DFT results

Q: What does HISS give for Ba2Cu4Sn3Bi (space group P-4m2) (+2% biaxial strain in the (100) plane)?
A: The strain-induced change in total energy is 6.049 meV/atom and the mean biaxial stress (tension positive) is 1.919 GPa.

Q: What does PBEsol give for ZnPo (space group P63mc) (+1% biaxial strain in the (0001) plane)?
A: The strain-induced change in total energy is 1.649 meV/atom and the mean biaxial stress (tension positive) is 0.839 GPa.

Q: What does PBEsol give for wurtz-stannite CdAg₂SiS₄ ((010)-plane biaxial strain: -0.8%)?
A: The strain-induced change in total energy is 0.664 meV/atom and the mean biaxial stress (tension positive) is -0.613 GPa.

Q: What does PBEsol give for Ga₂BAs₃ (space group I4̄m2) ((001)-plane biaxial strain: -1.5%)?
A: The strain-induced change in total energy is 4.638 meV/atom and the mean biaxial stress (tension positive) is -2.416 GPa.

Task: estimate the PET-OMat-S (machine-learned potential) result for NiMn₂Cr (space group Fm3̄m) (+3.6% biaxial strain in (001), no Poisson relaxation).
Answer: strain-induced change in total energy 32.74 meV/atom and mean biaxial stress (tension positive) 11.05 GPa

Q: What does PET-MAD-S 1.6 (machine-learned potential) give for AlIn3P3Sb (space group Pm) (+1.2% uniaxial strain along [100])?
A: The strain-induced change in total energy is 0.651 meV/atom and the axial stress under uniaxial loading (tensile positive) is 0.665 GPa.

Task: estimate the PBEsol result for NbCs₃O₄ (space group Imm2) ((001)-plane biaxial strain: -0.75%).
Answer: strain-induced change in total energy 0.523 meV/atom and mean biaxial stress (tension positive) -0.349 GPa

Q: What does PBEsol+D3 give for rock-salt SrO (space group Fm3̄m) ((110)-plane biaxial strain: +2.4%)?
A: The strain-induced change in total energy is 11.70 meV/atom and the mean biaxial stress (tension positive) is 4.530 GPa.

Q: What does r2SCAN give for In₅NP₃As (space group Imm2) (uniaxial strain ε = -1% along [100])?
A: The strain-induced change in total energy is 0.726 meV/atom and the axial stress under uniaxial loading (tensile positive) is -0.979 GPa.

Task: estimate the r2SCAN+D3(BJ) result for ZrS₂ (space group P6₃mc) (uniaxial strain ε = +1% along [112̄0]).
Answer: strain-induced change in total energy 0.940 meV/atom and axial stress under uniaxial loading (tensile positive) 1.300 GPa

Task: estimate the PET-MAD-S 1.6 (machine-learned potential) result for Pd₂Ti (space group I4/mmm) (uniaxial strain ε = -3% along [001]).
Answer: strain-induced change in total energy 6.920 meV/atom and axial stress under uniaxial loading (tensile positive) -5.027 GPa

Q: What does PBEsol give for Ba2SrCu3O6 (space group C2/m) (+0.8% biaxial strain in the (100) plane)?
A: The strain-induced change in total energy is 1.317 meV/atom and the mean biaxial stress (tension positive) is 1.846 GPa.

Q: What does GFN1-xTB (tight binding) give for Al₂GaP₃ (space group P3m1) (uniaxial strain ε = +0.8% along [0001])?
A: The strain-induced change in total energy is 0.471 meV/atom and the axial stress under uniaxial loading (tensile positive) is 0.903 GPa.

Task: estimate the r2SCAN result for Mg₂SeTe (space group P3m1) (under +2.25% shear between [0001] and [11̄00]).
Answer: strain-induced change in total energy 0.628 meV/atom and shearing stress 0.298 GPa

Q: What does PBEsol give for AlInPAs (space group P3m1) (under +1.5% shear between [11̄00] and [0001])?
A: The strain-induced change in total energy is 0.463 meV/atom and the shearing stress is 0.411 GPa.

Q: What does PET-OMat-S (machine-learned potential) give for ScGaAl2N4 (space group Cmmm) (+1% biaxial strain in the (100) plane)?
A: The strain-induced change in total energy is 2.985 meV/atom and the mean biaxial stress (tension positive) is 4.990 GPa.

Task: estimate the Stillinger-Weber (force field) result for Hg₂Zn₂SSe₃ (space group P3m1) ((0001)-plane biaxial strain: +2.4%).
Answer: strain-induced change in total energy 10.11 meV/atom and mean biaxial stress (tension positive) 2.712 GPa

Task: estimate the PET-OMat-S (machine-learned potential) result for Ni₂Ge (space group P6₃/mmc) ((0001)-plane biaxial strain: +1%).
Answer: strain-induced change in total energy 2.776 meV/atom and mean biaxial stress (tension positive) 3.697 GPa

Q: What does PBEsol give for SnSi₇ (space group Cm) ((001)-plane biaxial strain: +1.6%)?
A: The strain-induced change in total energy is 5.628 meV/atom and the mean biaxial stress (tension positive) is 2.565 GPa.

Task: estimate the vdW-DF3-opt1 result for MoHgO₄ (space group C2/c) (+2.4% biaxial strain in (100), no Poisson relaxation).
Answer: strain-induced change in total energy 6.337 meV/atom and mean biaxial stress (tension positive) 3.161 GPa

Task: estimate the PBEsol result for rhombohedral perovskite NbKO₃ (under +0.75% shear between [112̄0] and [11̄00]).
Answer: strain-induced change in total energy 0.160 meV/atom and shearing stress 0.523 GPa

Task: estimate the rSCAN result for Ga₅FeTa (space group P4/mmm) ((001)-plane biaxial strain: -2.25%).
Answer: strain-induced change in total energy 11.02 meV/atom and mean biaxial stress (tension positive) -5.416 GPa

Q: What does PBEsol give for SnHfCd₂O₆ (space group R3) (+3% biaxial strain in (0001), no Poisson relaxation)?
A: The strain-induced change in total energy is 30.06 meV/atom and the mean biaxial stress (tension positive) is 11.94 GPa.

Task: estimate the r2SCAN result for GaCd₂CuSe₄ (space group I4̄) (-3.6% biaxial strain in (110), no Poisson relaxation).
Answer: strain-induced change in total energy 29.40 meV/atom and mean biaxial stress (tension positive) -5.615 GPa